Calculated properties

Q: What does r2SCAN give for Rh2CuAl3 (P4/mmm)?
A: The ΔE_hull is 32 meV per atom, the cohesive energy (E_coh) is 5.12 eV per atom, the density of states at the Fermi level is 0.22 per eV per atom, the unrenormalised electronic heat capacity coefficient is 3.06 mJ/(mol K²) and the density is 7.39 g/cc.

Q: What does r2SCAN give for Sr2Zn6Sn3 (P-62m)?
A: The ΔE_hull is 59 meV per atom, the cohesive energy (E_coh) is 2.34 eV per atom, the density of states at the Fermi level is 0.20 per eV per atom, the unrenormalised electronic heat capacity coefficient is 5.1 mJ/(mol K²), the density is 6.07 g/cc and the E_form (SOC) is -0.322 eV per atom.

Q: What does r2SCAN give for Na2Mg2IO6 (C2/m)?
A: The ΔE_hull is 115 meV per atom, the cohesive energy (E_coh) is 3.88 eV per atom, the density of states at the Fermi level is 0.03 per eV per atom, the unrenormalised electronic heat capacity coefficient is 0.8 mJ/(mol K²), the density is 3.91 g/cc and the E_form (SOC) is -1.701 eV per atom.

Q: What does r2SCAN give for Ru2Zn6Ga (C2/m)?
A: The ΔE_hull is 83 meV per atom, the cohesive energy (E_coh) is 2.83 eV per atom, the density of states at the Fermi level is 0.29 per eV per atom, the unrenormalised electronic heat capacity coefficient is 6.03 mJ/(mol K²) and the density is 8.91 g/cc.

Task: estimate the r2SCAN result for LaRu2Sn2B (P4/mmm).
Answer: ΔE_hull 54 meV per atom, cohesive energy (E_coh) 5.35 eV per atom, density of states at the Fermi level 0.37 per eV per atom, unrenormalised electronic heat capacity coefficient 5.22 mJ/(mol K²), density 8.69 g/cc and E_form (SOC) -0.479 eV per atom

Q: What does r2SCAN give for Tb2RuOsP2O2 (P-4m2) (remark: 4f levels left out)?
A: The ΔE_hull is 0.0 meV per atom, the density of states at the Fermi level is 0.22 per eV per atom, the unrenormalised electronic heat capacity coefficient is 4.16 mJ/(mol K²), the density is 9.29 g/cc and the E_form (SOC) is -2.169 eV per atom.

Q: What does r2SCAN give for BaAuSn2 (Cmcm)?
A: The ΔE_hull is 0.0 meV per atom, the cohesive energy (E_coh) is 3.67 eV per atom, the density of states at the Fermi level is 0.35 per eV per atom, the unrenormalised electronic heat capacity coefficient is 3.24 mJ/(mol K²), the density is 8.07 g/cc and the E_form (SOC) is -0.686 eV per atom.

Task: estimate the r2SCAN result for Y6Si2AsSe3 (C2/m).
Answer: ΔE_hull 4 meV per atom, cohesive energy (E_coh) 5.40 eV per atom, density of states at the Fermi level 0.18 per eV per atom, unrenormalised electronic heat capacity coefficient 5.0 mJ/(mol K²) and density 5.04 g/cc

Task: estimate the r2SCAN result for V2Pd9Au (P4/mmm).
Answer: ΔE_hull 0.0 meV per atom, cohesive energy (E_coh) 4.37 eV per atom, density of states at the Fermi level 0.89 per eV per atom, unrenormalised electronic heat capacity coefficient 25.2 mJ/(mol K²), density 11.7 g/cc and E_form (SOC) -0.233 eV per atom

Q: What does r2SCAN give for Ti2Al3 (Fdd2)?
A: The ΔE_hull is 44 meV per atom, the cohesive energy (E_coh) is 4.45 eV per atom, the density of states at the Fermi level is 0.50 per eV per atom, the unrenormalised electronic heat capacity coefficient is 5.85 mJ/(mol K²) and the density is 3.67 g/cc.

Task: estimate the r2SCAN result for NiPtCuAl (F-43m).
Answer: ΔE_hull 33 meV per atom, cohesive energy (E_coh) 5.00 eV per atom, density of states at the Fermi level 0.48 per eV per atom, unrenormalised electronic heat capacity coefficient 4.52 mJ/(mol K²), density 11.31 g/cc and E_form (SOC) -0.535 eV per atom

Task: estimate the r2SCAN result for Ce3Re2N6 (I4/mmm).
Answer: ΔE_hull 53 meV per atom, cohesive energy (E_coh) 6.22 eV per atom, density of states at the Fermi level 1.00 per eV per atom, unrenormalised electronic heat capacity coefficient 25.9 mJ/(mol K²), density 9.95 g/cc and E_form (SOC) -1.148 eV per atom

Task: estimate the r2SCAN result for Pd9Pt2Sb (P4/mmm).
Answer: ΔE_hull 25 meV per atom, cohesive energy (E_coh) 4.38 eV per atom, density of states at the Fermi level 0.99 per eV per atom, unrenormalised electronic heat capacity coefficient 28.1 mJ/(mol K²), density 13.23 g/cc and E_form (SOC) -0.150 eV per atom

Task: estimate the r2SCAN result for Sc3Ni8Ag (R3m).
Answer: ΔE_hull 0.0 meV per atom, cohesive energy (E_coh) 4.74 eV per atom, density of states at the Fermi level 0.73 per eV per atom, unrenormalised electronic heat capacity coefficient 20.8 mJ/(mol K²) and density 7.49 g/cc

Q: What does r2SCAN give for La2PdSn3 (Pmm2)?
A: The ΔE_hull is 43 meV per atom, the cohesive energy (E_coh) is 4.46 eV per atom, the density of states at the Fermi level is 0.34 per eV per atom, the unrenormalised electronic heat capacity coefficient is 4.80 mJ/(mol K²), the density is 7.33 g/cc and the E_form (SOC) is -0.839 eV per atom.

Task: estimate the r2SCAN result for Hf5ZnSn3 (P63/mcm).
Answer: ΔE_hull 0.0 meV per atom, cohesive energy (E_coh) 5.24 eV per atom, density of states at the Fermi level 0.63 per eV per atom, unrenormalised electronic heat capacity coefficient 13.41 mJ/(mol K²), density 11.81 g/cc and E_form (SOC) -0.454 eV per atom

Task: estimate the r2SCAN+rVV10 result for Y5SiTe5 (C2/m).
Answer: ΔE_hull 0.0 meV per atom, cohesive energy (E_coh) 5.11 eV per atom, density of states at the Fermi level 0.22 per eV per atom, unrenormalised electronic heat capacity coefficient 5.8 mJ/(mol K²), density 5.48 g/cc and E_form (SOC) -1.555 eV per atom

Q: What does r2SCAN give for Ta3Zn2N (P4132)?
A: The ΔE_hull is 14 meV per atom, the cohesive energy (E_coh) is 5.88 eV per atom, the density of states at the Fermi level is 0.16 per eV per atom, the unrenormalised electronic heat capacity coefficient is 2.28 mJ/(mol K²), the density is 13.61 g/cc and the E_form (SOC) is -0.617 eV per atom.

Q: What does r2SCAN give for La4NiZn3 (P4/mmm)?
A: The ΔE_hull is 31 meV per atom, the cohesive energy (E_coh) is 3.38 eV per atom, the density of states at the Fermi level is 0.86 per eV per atom, the unrenormalised electronic heat capacity coefficient is 16.16 mJ/(mol K²) and the density is 6.64 g/cc.

Q: What does r2SCAN give for Ca2NiRuSi2 (P-4m2)?
A: The ΔE_hull is 23 meV per atom, the cohesive energy (E_coh) is 4.71 eV per atom, the density of states at the Fermi level is 0.55 per eV per atom, the unrenormalised electronic heat capacity coefficient is 7.74 mJ/(mol K²) and the density is 4.32 g/cc.

Task: estimate the r2SCAN result for Nb4Pt (C2/m).
Answer: ΔE_hull 127 meV per atom, cohesive energy (E_coh) 6.54 eV per atom, density of states at the Fermi level 0.76 per eV per atom, unrenormalised electronic heat capacity coefficient 9.00 mJ/(mol K²), density 10.92 g/cc and E_form (SOC) -0.261 eV per atom

Task: estimate the r2SCAN result for Zn17In2 (R-3m).
Answer: ΔE_hull 71 meV per atom, cohesive energy (E_coh) 1.50 eV per atom, density of states at the Fermi level 0.30 per eV per atom, unrenormalised electronic heat capacity coefficient 13.3 mJ/(mol K²) and density 7.30 g/cc

Task: estimate the r2SCAN result for Ba3Au3Sn8 (C2/m).
Answer: ΔE_hull 96 meV per atom, cohesive energy (E_coh) 3.53 eV per atom, density of states at the Fermi level 0.30 per eV per atom, unrenormalised electronic heat capacity coefficient 9.9 mJ/(mol K²), density 7.76 g/cc and E_form (SOC) -0.499 eV per atom

Q: What does r2SCAN give for Ni6SnSi (P4/mmm)?
A: The ΔE_hull is 15 meV per atom, the cohesive energy (E_coh) is 4.75 eV per atom, the density of states at the Fermi level is 0.48 per eV per atom, the unrenormalised electronic heat capacity coefficient is 9.04 mJ/(mol K²), the density is 9.03 g/cc and the E_form (SOC) is -0.270 eV per atom.

Task: estimate the r2SCAN result for MgPd9In2 (P4/mmm).
Answer: ΔE_hull 27 meV per atom, cohesive energy (E_coh) 4.08 eV per atom, density of states at the Fermi level 0.87 per eV per atom, unrenormalised electronic heat capacity coefficient 24.7 mJ/(mol K²) and density 10.66 g/cc

Task: estimate the r2SCAN result for CaMg3Ga (P21/m).
Answer: ΔE_hull 29 meV per atom, cohesive energy (E_coh) 2.22 eV per atom, density of states at the Fermi level 0.43 per eV per atom, unrenormalised electronic heat capacity coefficient 5.05 mJ/(mol K²) and density 2.46 g/cc

Q: What does r2SCAN give for Pd2ZrGa (P63/mmc)?
A: The ΔE_hull is 15 meV per atom, the cohesive energy (E_coh) is 4.97 eV per atom, the density of states at the Fermi level is 0.63 per eV per atom, the unrenormalised electronic heat capacity coefficient is 5.92 mJ/(mol K²) and the density is 9.10 g/cc.

Task: estimate the r2SCAN result for ZrRhAu2 (P4/nmm).
Answer: ΔE_hull 2 meV per atom, cohesive energy (E_coh) 5.13 eV per atom, density of states at the Fermi level 0.54 per eV per atom, unrenormalised electronic heat capacity coefficient 5.08 mJ/(mol K²), density 14.12 g/cc and E_form (SOC) -0.649 eV per atom

Task: estimate the r2SCAN result for Sr3CuIn3 (C2/m).
Answer: ΔE_hull 50 meV per atom, cohesive energy (E_coh) 2.79 eV per atom, density of states at the Fermi level 0.62 per eV per atom, unrenormalised electronic heat capacity coefficient 10.29 mJ/(mol K²) and density 5.12 g/cc

Task: estimate the r2SCAN result for La3TiIn12 (P4/mmm).
Answer: ΔE_hull 45 meV per atom, cohesive energy (E_coh) 3.29 eV per atom, density of states at the Fermi level 0.51 per eV per atom, unrenormalised electronic heat capacity coefficient 19.0 mJ/(mol K²) and density 7.45 g/cc

Q: What does r2SCAN give for Ti3TaMn (C2/m)?
A: The ΔE_hull is 43 meV per atom, the cohesive energy (E_coh) is 5.06 eV per atom, the density of states at the Fermi level is 0.97 per eV per atom, the unrenormalised electronic heat capacity coefficient is 11.45 mJ/(mol K²), the density is 8.01 g/cc and the E_form (SOC) is -0.016 eV per atom.

Task: estimate the r2SCAN result for Sc2Zr (C2/m).
Answer: ΔE_hull 5 meV per atom, cohesive energy (E_coh) 4.58 eV per atom, density of states at the Fermi level 0.81 per eV per atom, unrenormalised electronic heat capacity coefficient 5.73 mJ/(mol K²) and density 4.13 g/cc